Simulation summary

Q: What does PBE give for NbSi4C3Ge2 in P3m1?
A: The unit-cell volume (10 atoms) is 140.9 Å³ and the volume per atom is 14.09 Å³.

Task: estimate the PBE result for TiRuV4W2O20 in Pm.
Answer: unit cell volume 445.5 Å³ and number of atoms in the cell 28

Q: What does PET-MAD-S 1.6 (machine-learned potential) give for La2Ni2SnSiAs2 in #99?
A: The conventional cell volume is 170.0 Å³ and the number of formula units Z is 1.

Q: What does rVV10 give for Ti2Br5I in #38?
A: The volume of the conventional unit cell is 472.2 Å³ and the number of formula units Z is 2.

Q: What does r2SCAN give for MgAl3ON3 in #31?
A: The cell volume (Z = 2) is 172.8 Å³ and the volume per atom is 10.80 Å³.

Q: What does r2SCAN give for Ca3Pt3Zn in Cmcm?
A: The unit cell volume is 607.0 Å³ and the number of atoms in the cell is 28.

Q: What does r²SCAN+rVV10 give for portlandite CaH2O2?
A: The conventional cell volume (Z = 1) is 52.50 Å³.

Q: What does r²SCAN+U give for ZnNi4O5 in R3m?
A: The cell volume V (hexagonal axes) is 579.0 Å³ and the number of atoms in the cell is 60.

Q: What does r2SCAN give for PdP in #194?
A: The cell volume V is 62.24 Å³ and the number of atoms in the cell is 4.

Task: estimate the PET-MAD-S 1.6 (machine-learned potential) result for In4GaAlP6 in Pm.
Answer: volume of the conventional unit cell 286.0 Å³ and number of formula units Z 1

Task: estimate the r2SCAN result for VNi6Zn5 in #65.
Answer: unit cell volume 279.1 Å³ and number of formula units Z 2

Q: What does LAK give for LuYAl2O6 in #123?
A: The conventional cell volume is 100.4 Å³ and the number of formula units Z is 1.